DFT results

| Formula | Space group | Theory | D(EF) [per eV per atom] |
|---|---|---|---|
| Sr₂Ir₂GaSi | P4mm | r2SCAN | 0.47 |
| La6Ge2Sb3Te | C2/m | r²SCAN+rVV10 | 0.52 |
| YNiGa₂ | Cmcm | r2SCAN | 0.35 |
| Ti₃VFe₈ | R3m | r2SCAN | 0.95 |
| LaRhAl4 | Cmcm | r2SCAN | 0.33 |
| HfPt2Ag | P4/mmm | r2SCAN | 0.25 |
| YPd₂In₇ | I4/mmm | r2SCAN | 0.30 |
| ordered AuGa₀.₅Al₀.₅ | R3m | r2SCAN | 0.32 |
| Y8C3S | R-3m | r²SCAN+rVV10 | 0.54 |
| Au₄SnSb₃ | Imm2 | r2SCAN | 0.37 |
| Sr₃Pd₄Sn₂ | C2/m | r2SCAN | 0.54 |
| Ni₂PdGe₂ | Immm | r2SCAN | 0.41 |
| CrRuAs2 | Pmn21 | r2SCAN | 0.37 |
| Y₂ScAgO | P4/mmm | r2SCAN | 0.83 |
| Ti₄MnIr₅ | P4/mmm | r2SCAN | 0.74 |
| alpha-rhenium(IV) oxide | - | r2SCAN | 0.091 |
| Ca₂Rh₃Ir₂B₄ | Fmmm | r2SCAN | 0.36 |
| CaAg₇Al₅ | Imm2 | r2SCAN | 0.29 |
| BaGeP | P2₁/m | r²SCAN+rVV10 | 0.40 |
| Y₃Pd₁₂Ag | P4/mmm | r2SCAN | 0.66 |
| CaMgCuGe₂ | I4̄m2 | r2SCAN | 0.20 |
| Ni2S | C2/c | r2SCAN | 0.63 |
| Y₄Pt₃Cu | Pm | r2SCAN | 0.61 |
| SrY₄Se₆ | Cmcm | r²SCAN+rVV10 | 0.30 |
| Fe₄Rh₃Ir | Pmmm | r2SCAN | 0.82 |
| Sc2Cu2Al | P4/mbm | r2SCAN | 0.73 |
| CoNi₂ | I4/mmm | r2SCAN | 0.76 |
| Ba2Pd4Ga3Sn | P-4m2 | r2SCAN | 0.50 |
| La₃MgFe₈ | R3m | r2SCAN | 0.75 |
| LaNiIrGa₂ | I4̄m2 | r2SCAN | 0.67 |
| Ca2Rh3IrGa4 | P-4m2 | r2SCAN | 0.33 |
| ordered CuGa₁.₅Al₀.₅ | P4̄m2 | r2SCAN | 0.29 |